First-principles data

GGA-PBE predicts that ordered Ta0.5Nb0.5N (Pmc21, #26) has a cell volume V of 104.2 Å³ and a number of atoms in the cell of 8. r2SCAN meta-GGA predicts that BaZnLa2O5 (Immm) has a unit-cell volume of 282.4 Å³ and a number of formula units Z of 2. HSE06 hybrid DFT predicts that BaAg2SiTe3Se (Cmm2, #35) has a cell volume of 994.2 Å³ and a number of atoms in the cell of 32. rev-vdW-DF2 predicts that La2PdCuGe2 (P-6m2) has a conventional cell volume of 138.0 Å³, a number of formula units Z of 1 and a volume per atom of 23.00 Å³. PET-OMat-S (machine-learned potential) gives LaPtSiN (P4/nmm) a cell volume (Z = 2) of 135.4 Å³. r2SCAN+rVV10 predicts that Sc9Sn2N8 (P-3m1, #164) has a unit-cell volume (Z = 1) of 251.0 Å³ and a volume per atom of 13.21 Å³. HSE12s predicts that Ti3GaN (Cmcm, #63) has a conventional cell volume (20 atoms) of 266.9 Å³. EAM (force field) predicts that Ti5Ni4Pt (P4/mmm) (remark: doubtful: it relaxed to a cell whose proportions differ from the given one's by over 8%) has a unit cell volume of 145.8 Å³ and a number of atoms in the cell of 10. GGA-PBE gives BaNiGe (Pnma) a volume of the conventional unit cell (12 atoms) of 304.2 Å³. r2SCAN meta-GGA gives GePtO4 (I41md) a unit cell volume of 244.2 Å³ and a number of formula units Z of 4. r2SCAN meta-GGA gives LiCd2InSe4 (Pmn21, #31) a volume of the conventional unit cell (16 atoms) of 441.6 Å³. GFN1-xTB (tight binding) gives ordered In0.5Ga0.5N (Cm, #8) a unit-cell volume (32 atoms) of 477.8 Å³. rigid-ion Morse (force field) gives ordered Ba0.5Ca0.5TiO3 (P4/mmm, #123) a unit cell volume of 121.1 Å³ and a number of atoms in the cell of 10. r2SCAN meta-GGA gives ErPt2Sn (P63/mmc, #194) a unit-cell volume of 158.4 Å³ and a number of formula units Z of 2. r2SCAN meta-GGA gives MgPtGa2 (F-43m, #216) a unit cell volume (Z = 4) of 259.4 Å³. r2SCAN meta-GGA gives Pd3Sn4 (R-3m, #166) a conventional cell volume (hexagonal axes, 21 atoms) of 445.2 Å³. r2SCAN+rVV10 gives AlC (P63/mmc, #194) a unit cell volume of 366.4 Å³ and a number of atoms in the cell of 32. r2SCAN meta-GGA predicts that DyNiZn (P-62m, #189) has a cell volume V (Z = 3) of 156.2 Å³. HSE06 hybrid DFT gives Na2BaSrAs2 (P-4m2, #115) a unit cell volume of 198.1 Å³ and a number of formula units Z of 1. optB86b-vdW gives LiAuI4 (Pc) a volume of the conventional unit cell (12 atoms) of 406.8 Å³. r2SCAN+SOC gives ZrTiTa4Mo6 (C2/m, #12) a cell volume V of 402.2 Å³, a number of formula units Z of 2 and a volume per atom of 16.76 Å³. PET-OMAD-S (machine-learned potential) gives AgHgBiS3 (Cc, #9) a conventional cell volume of 540.3 Å³ and a number of formula units Z of 4. r2SCAN+rVV10 predicts that Cs3HSe2O8 phase III has a unit cell volume of 525.6 Å³ and a number of formula units Z of 2. HSE06 hybrid DFT predicts that YSc4GaN6 (P3m1, #156) has a unit cell volume (12 atoms) of 137.8 Å³. r2SCAN meta-GGA gives Y5Pd2Sn (I4/mcm, #140) a unit cell volume of 828.5 Å³, a number of atoms in the cell of 32 and a volume per atom of 25.89 Å³. r2SCAN meta-GGA predicts that YNiAuIn (F-43m, #216) has a volume of the conventional unit cell (16 atoms) of 304.8 Å³. r2SCAN meta-GGA predicts that FrKMnF5 (Pmmm, #47) has a unit cell volume of 158.1 Å³, a number of formula units Z of 1 and a volume per atom of 19.76 Å³. PET-OMat-S (machine-learned potential) gives Zr2Nb2CrC5 (R-3m, #166) a volume of the conventional unit cell (hexagonal axes, 30 atoms) of 344.7 Å³. r2SCAN meta-GGA gives LaNiCuSn2 (P4/nmm, #129) a unit-cell volume of 208.1 Å³, a number of atoms in the cell of 10 and a volume per atom of 20.81 Å³. MACE-MPA-0 (machine-learned potential) predicts that Gd2CuO4 (I4/mmm, #139) has a conventional cell volume (14 atoms) of 182.2 Å³ and a volume per atom of 13.02 Å³. GGA-PBEsol predicts that Ru5Ge (P2/m, #10) has a cell volume V (6 atoms) of 81.58 Å³ and a volume per atom of 13.60 Å³. r2SCAN meta-GGA predicts that Tl2BiNpO6 (Fm-3m, #225) has a volume of the unit cell of 663.2 Å³ and a number of formula units Z of 4.